Calculated properties

Q: What does r²SCAN+rVV10 give for K3NaAu2P2 [P2_1/m]?
A: The total spin moment is 0.00 μB per formula unit.

Task: estimate the r²SCAN+rVV10 result for KH2PO4 [Cc].
Answer: total spin moment 0.00 μB per formula unit

Q: What does r2SCAN give for Li3TiCl6 [Pmma]?
A: The total spin moment is 0.00 μB per formula unit.

Q: What does r2SCAN give for YMgNi2Ga2 [P6/mmm]?
A: The total spin moment is 0.00 μB per formula unit.

Task: estimate the r²SCAN+rVV10 result for K4(HNO3)3(NO3)4 [P1].
Answer: total spin moment 0.00 μB per formula unit

Task: estimate the r²SCAN+rVV10 result for Nd3PaN4 [Pm-3m] (remark: 4f moments left out).
Answer: total spin moment 0.00 μB per formula unit

Q: What does optB88-vdW give for inverse Heusler Fe2CoAl?
A: The total spin moment is 4.77 μB per formula unit.

Task: estimate the r2SCAN result for Mg6MnRh5 [Cmmm].
Answer: total spin moment 0.00 μB per formula unit

Task: estimate the r²SCAN+rVV10 result for Zr2CI2 [P-3m1].
Answer: total spin moment 0.00 μB per formula unit

Q: What does HSE06 give for Y2Te3 [C2/m]?
A: The total spin moment is 0.00 μB per formula unit.

Task: estimate the r²SCAN+U+rVV10 result for KCuNpCl6 [P-31c].
Answer: total spin moment 3.00 μB per formula unit

Q: What does r2SCAN give for Cu4BiP10 [R3m]?
A: The total spin moment is 0.00 μB per formula unit.

Q: What does BEEF-vdW give for MnRu5Ga4 [P4/mmm] (remark: other calculations of this phase find no net moment)?
A: The total spin moment is 2.08 μB per formula unit.

Task: estimate the r²SCAN+rVV10 result for YPdAg [Cmcm].
Answer: total spin moment 0.00 μB per formula unit

Q: What does r²SCAN+rVV10 give for RbY2SbS5 [C2/m]?
A: The total spin moment is 0.00 μB per formula unit.

Q: What does r²SCAN+rVV10 give for Rb22Zn5As10O [P-1]?
A: The total spin moment is 0.00 μB per formula unit.

Q: What does r²SCAN+rVV10 give for Li5Al6H5 [I4/mmm]?
A: The total spin moment is 0.00 μB per formula unit.

Task: estimate the BLYP result for VSn2 [P6_222] (remark: other calculations of this phase find no net moment).
Answer: total spin moment 0.69 μB per formula unit

Q: What does r2SCAN give for BaNb2CO3 [I4/mmm]?
A: The total spin moment is 0.00 μB per formula unit.

Task: estimate the r2SCAN result for Zr6ON5 [Cmc2_1].
Answer: total spin moment 0.00 μB per formula unit

Task: estimate the r²SCAN+U result for LiFeSiO4 [Pc].
Answer: total spin moment 0.00 μB per formula unit

Q: What does r2SCAN give for CsNa2Be6(BO3)5 [C2]?
A: The total spin moment is 0.00 μB per formula unit.

Task: estimate the r2SCAN result for YOs2B2 [I4/mmm].
Answer: total spin moment 0.00 μB per formula unit

Q: What does r2SCAN give for Na2ScTl [Fm-3m]?
A: The total spin moment is 0.00 μB per formula unit.

Q: What does optB86b-vdW give for CaSeO3 [P2_1/m]?
A: The total spin moment is 0.00 μB per formula unit.

Task: estimate the r2SCAN result for SrNiO2 [Cmcm].
Answer: total spin moment 0.00 μB per formula unit

Q: What does PBEsol give for InGaCuO4 [R3m]?
A: The total spin moment is 1.00 μB per formula unit.

Task: estimate the r2SCAN result for Tl3VO4 [I-43m].
Answer: total spin moment 0.00 μB per formula unit

Task: estimate the optB88-vdW result for MoVS2Se2 [P-6m2].
Answer: total spin moment 0.65 μB per formula unit

Q: What does r²SCAN+rVV10 give for Ba2PbTiO6 [Fm-3m]?
A: The total spin moment is 0.00 μB per formula unit.

Q: What does r²SCAN+rVV10 give for MgSeO3 [Pnma]?
A: The total spin moment is 0.00 μB per formula unit.

Q: What does HSE06 give for Ba3AlN3 [P6_3/m]?
A: The total spin moment is 0.00 μB per formula unit.